First-principles data

formula, space group, system, method, Λ_median of heat-carrying phonons [nm], median vg (heat carriers) [km/s], median τ of heat-carrying phonons [ps]
K2Sn(OH)6, R-3, at 300 K, r²SCAN, 14, 2.6, 4.9
K2BaTa2O7, I4/mmm, at 300 K, r²SCAN, 14, 2.6, 5.3